Calculated properties

WC predicts that SnGe [F-43m] (-1.5% biaxial strain in the (001) plane) has a volume of 28.1 Å3/atom.

r2SCAN meta-GGA predicts that LiSn3 [Cmce] has a volume of 24.3 Å3/atom.